Calculations on Tm$_{2}$CrS$_{4}$ (#29) with r2SCAN meta-GGA (remark: 4f levels left out) yield an energy above hull of 25 meV/atom, a density of 6.00 g/cm³ and a net moment without 4f moments of 0.00 μB per formula unit.
Calculations on Na$_{3}$NbF$_{8}$ (#15) with r2SCAN meta-GGA yield an energy above hull of 0.0 meV/atom, a cohesive energy of 4.66 eV/atom and a density of 3.57 g/cm³.
With r2SCAN meta-GGA, we obtain for BaSrCu4V4O16 (I-42d) an energy above hull of 8 meV/atom, a cohesive energy of 5.41 eV/atom and a density of 4.76 g/cm³.
Calculations on Zr$_{2}$TiSe$_{6}$ (#12) with r2SCAN+rVV10 yield an energy above hull of 16 meV/atom, a cohesive energy of 5.14 eV/atom and a density of 5.30 g/cm³.